Calculated properties

According to r²SCAN, Zr4GaC2Sb [P-6m2] (remark: metallic, and in good metals electrons carry most of the heat) has a bulk modulus divided by modulus of rigidity of 1.76, a v_l of 5.91 km s⁻¹, a sound velocity v_T (shear mode) of 3.36 km s⁻¹, a mean acoustic wave velocity of 3.73 km s⁻¹, a Debye temperature θ_D of 428 K and a minimum lattice thermal conductivity of 1.0 W/mK.

According to r2SCAN+rVV10, Ba3AlSb3 [Cmce] has a bulk modulus divided by modulus of rigidity of 1.96, a v_l of 3.42 km s⁻¹, a sound velocity v_T (shear mode) of 1.89 km s⁻¹, a mean acoustic wave velocity of 2.10 km s⁻¹, a Debye temperature θ_D of 185 K and a minimum lattice thermal conductivity of 0.35 W/mK.

At the r2SCAN+U level, Cs2NiF5 [P4/mmm] shows a bulk modulus divided by modulus of rigidity of 1.73, a v_l of 3.34 km s⁻¹, a sound velocity v_T (shear mode) of 1.90 km s⁻¹, a mean acoustic wave velocity of 2.12 km s⁻¹, a Debye temperature θ_D of 229 K and a minimum lattice thermal conductivity of 0.52 W/mK.

At the r²SCAN level, CaPd4As3 [P4/mmm] (remark: metallic, and in good metals electrons carry most of the heat) shows a bulk modulus divided by modulus of rigidity of 3.80, a v_l of 4.38 km s⁻¹, a sound velocity v_T (shear mode) of 1.93 km s⁻¹, a mean acoustic wave velocity of 2.18 km s⁻¹, a Debye temperature θ_D of 247 K and a minimum lattice thermal conductivity of 0.66 W/mK.